Simulation summary

monoclinic MgNaBO3 (space group C2/c, #15) by DFT-r2SCAN => average electron effective mass 0.48 mₑ
P63/mmc Ti2AlN(0001)/C2/m indium disilicate (010) interface by r2SCAN+rVV10 (remark: this method failed a lab check: work of separation) => work of separation 3.06 J/m2
rhombohedral In2Mg2Ca2Ba (space group R-3m, #166), substitutional Sn on the In site (Sn_In), 1 in 8 by DFT-PBEsol => ΔE_sub -0.82 eV
tetragonal Li2CN2 (lithium cyanamide) (space group I4/mmm, #139), mobile electrons by r2SCAN+SOC => maximum power factor divided by relaxation time at room temperature with a Seebeck coefficient magnitude of at least 100 μV/K 5.3 ×10¹⁰ W/(m K² s)